1. CsLiCeCl6 (P-31c): r2SCAN+rVV10 mean Bader charge (Cs) 0.90 e, mean Bader charge (Li) 0.92 e, mean Bader charge (Ce) 2.22 e, mean Bader charge (Cl) -0.67 e
2. SiAs4Se8 (P-4): r2SCAN+rVV10 density 4.43 g/cm³, energy above competing phases 39 meV/atom, cohesive energy 3.15 eV/atom
3. V3Ir3Ge2Si (P-62m), lattice fixed to that of Nb3Ir3Ge2Si: DFT-r2SCAN net magnetic moment 0.67 μB per atom
4. La5Zn2Al (I4/mcm): DFT-r2SCAN resistivity times mean free path along worst axis 25.5 ×10⁻¹⁶ Ω m², spin polarisation of current 3 %
5. Bi2MnCl8 (C2/m): DFT-HSE06 sizes of the largest moments within atomic spheres (Mn) 4.49 μB
6. LaAu2Bi (Fm-3m): r2SCAN+rVV10 elastic constant (C11) 95.4 GPa, elastic constant (C12) 82.1 GPa, elastic constant (C44) 29.7 GPa
7. Na2NpPuN4 (P2/m), evaluated at temperature T = 300 K: DFT-r2SCAN lattice thermal conductivity within one 100 nm grain (a) 2.2 W/(m K), lattice thermal conductivity within one 100 nm grain (b) 6.7 W/(m K), lattice thermal conductivity within one 100 nm grain (c) 5.3 W/(m K)
8. BaLa2Ag2Sn2 (R-3m): DFT-r2SCAN colour CIELAB (L*) 80, colour CIELAB (a*) -1, colour CIELAB (b*) -1, colour CIELAB (C*) 1
9. Ti4V(PO4)6 (R-3): r2SCAN+U formation energy -2.80 eV per atom
10. Ti5Ni3 (I4/mcm): DFT-r2SCAN colour CIELAB (L*) 79, colour CIELAB (a*) -1, colour CIELAB (b*) 1, colour CIELAB (C*) 1
11. B2 VRu(1 1 0), 12.6 Å thick film: HSE12s (remark: doubtful: it includes the strain energy of another functional's geometry) surface energy 2.44 J/m²
12. Mg2Au4ZnAl (R-3m): DFT-r2SCAN field gradient's asymmetry (Al) 0.00, quadrupole coupling size (Al) 0.586 MHz, highest NQR line (Al) 0.176 MHz